Computed values

compound, space group, system, functional, remark, result
Ti-Co-In compound Ti3Co2In, "P4/mmm, tetragonal", -, r2SCAN, -, net moment 0.00 μB per atom
orthorhombic MnCoSi, Pnma, -, r2SCAN, -, mean Bader charge (Mn) 0.72 e; mean Bader charge (Co) -0.70 e; mean Bader charge (Si) -0.02 e
Sr3Bi2Te2S4, "R-3m, rhombohedral", 600 K, r²SCAN+rVV10, -, median free path (heat carriers) 12 nm; median speed (heat carriers) 1.6 km/s; median lifetime (heat carriers) 8.5 ps
C24H10N2Na2O18Zn4, "C2/m, monoclinic", -, r²SCAN+rVV10, -, electron density of states mass 10 m_e; effective density of conduction states at 300 K 8.3e+20 per cm³; distance to the next conduction band 0.24 eV; hole mass 22 m_e; hole density of states mass 13 m_e; effective density of valence states at 300 K 1.1e+21 per cm³
zirconium nickel silicide ZrNi6Si4, "P-6m2, hexagonal", -, r2SCAN, -, mean Bader basin volume (Zr) 13.4 Å³; mean Bader basin volume (Ni) 11.9 Å³; mean Bader basin volume (Si) 11.8 Å³
hafnium ruthenium antimonide Hf2Ru3Sb2, "R3m, rhombohedral", -, r2SCAN, -, strongest infrared line 187 cm-1; strongest infrared line's intensity 1709 km/mol; total infrared intensity 5038 km/mol; highest polar longitudinal frequency 260 cm-1
a-Tb0.9Sc0.1O1.5 on top of 4H-SiC, -, -, r²SCAN with hybrid band edges, a learned potential made the glass; 4f levels left out, hole barrier 2.562 eV
Pd5Ge, C2/m, -, r2SCAN, -, interband ε2 (3 eV) 11; interband ε2 (5 eV) 5.7
Heusler Rh2MnAl, -, -, r2SCAN, -, strongest Raman line 194 cm-1
Mg3NiIn, C2/m, -, r2SCAN, -, unscreened plasma energy of free electrons 4.93 eV; least unscreened plasma energy over polarisations 4.39 eV; lowest plasmon 11.43 eV; plasmonic quality −ε1/ε2 at 633 nm 0.60; sunlight absorbed by an opaque piece 29 %; daylight through a 10 nm film 21 %
Ca-Ti-Pt-Sn compound CaTiPt2Sn, "I-4m2, tetragonal", -, HSE06, -, volume 20.6 Å³ per atom
orthorhombic copper germanium selenide, "Imm2, orthorhombic", -, r²SCAN+SOC, "The undoped crystal's own electrons and holes change the coefficient by 10 μV/K or more up to 10²¹ per cm³ at 300 K, up to 10²¹ at 600 K and up to 10²¹ at 900 K, and the second set's often at heavier doping and lower temperature too. Those values, of which some even have their sign reversed, hang on the overlap, and on giving electrons and holes the same relaxation time. r2SCAN can close a real gap", "undoped conductivity over relaxation time (c, 300 K) 17 ×10¹⁸ per Ω m s; undoped conductivity over relaxation time (c, 600 K) 19 ×10¹⁸ per Ω m s; undoped conductivity over relaxation time (c, 900 K) 22 ×10¹⁸ per Ω m s"
Ba-Cu-In compound Ba2Cu2In, "Immm, orthorhombic", -, HSE06, -, volume 30.6 Å³ per atom
amorphous Al71Hf18Si11 oxide, -, -, r²SCAN with HSE06's shift, a learned potential made the glass, calculated Tauc gap 6.117 eV; refractive index at 633 nm 1.740
P3N3Br3F3, "Cmc21, orthorhombic", -, r²SCAN+rVV10, -, bulk modulus 11 GPa
Sr2Ta5O9, P4/mmm, -, r2SCAN, -, states at Fermi level with spin-orbit coupling 0.13 per eV per atom
cobalt tantalate, "P321, trigonal", -, HSE06, -, sizes of the largest moments within atomic spheres (Co) 2.62 μB
silver nitrate, "R-3c, rhombohedral", -, HSE06+BSE, -, binding energy of the lowest direct exciton 1.945 eV; energy of the lowest bright exciton 3.083 eV
La-Au-In compound LaAu4In, "F-43m, cubic", -, r2SCAN, -, mean Bader basin volume (La) 20.9 Å³; mean Bader basin volume (Au) 21.0 Å³; mean Bader basin volume (In) 22.7 Å³
TaSe2, Pm, -, r²SCAN+rVV10, -, layer electron affinity 5.38 eV; layer thickness between outermost nuclei 3.35 Å; layer strain when freed 0.0 %; layer spacing in the crystal 6.49 Å; shortest contact between layers 3.73 Å
Ca3In3S3ICl2, "Cm, monoclinic", -, LAK, doubtful: it includes the strain energy of another functional's geometry, energy of formation -1.73 eV per atom
Ca-La-Rh-Pt compound CaLaRhPt, "Amm2, orthorhombic", -, r2SCAN, -, field gradient Vzz (Ca) -1.26 ×10²¹ V/m²; field gradient's asymmetry (Ca) 0.33; quadrupole coupling size (Ca) 1.24 MHz; highest NQR line (Ca) 0.264 MHz
calcium ferrate(IV), "P21/c, monoclinic", -, HSE06, -, calculated band gap 0.17 eV
a-Al0.6Ga0.4O0.91N0.39 on top of GaN, -, -, r²SCAN with hybrid band edges, a learned potential made the glass; this method failed a lab check: barrier for electrons, electron barrier 1.191 eV